Heusler Ru2MnSn was studied in DFT-r2SCAN (remark: not the ground state), where its conventional cell volume (16 atoms) equals 238.7 Å³ and its volume per atom equals 14.92 Å³.

Within PET-OMAD-S (machine-learned potential), BaInSiH [P3m1] is found to have a unit cell volume of 89.90 Å³ and a number of atoms in the cell of 4.

Within r2SCAN+rVV10, CdCl2 (cadmium chloride) [I-42d, #122] is found to have a conventional cell volume of 337.3 Å³ and a number of formula units Z of 4.

CuHg2AlTe3Se [Pc, #7] was studied in PET-OMat-S (machine-learned potential), where its cell volume V (Z = 2) equals 489.1 Å³ and its volume per atom equals 30.57 Å³.

MnAgIn2Se2S2 [Fmm2] was studied in MACE-MPA-0 (machine-learned potential), where its volume of the unit cell equals 859.5 Å³ and its number of atoms in the cell equals 32.

Within SevenNet-0 (machine-learned potential), In2Ga2PAs3 [R3m] is found to have a volume of the conventional unit cell (hexagonal axes, 24 atoms) of 619.5 Å³.

Co3Sn2Se2 [R-3m, #166] was studied in DFT-r2SCAN, where its cell volume (hexagonal axes) equals 346.9 Å³ and its number of formula units Z equals 3.

Within DFT-PBEsol, Hf4Ti2CN5 [P-3m1, #164] is found to have a volume of the conventional unit cell of 130.2 Å³ and a number of formula units Z of 1.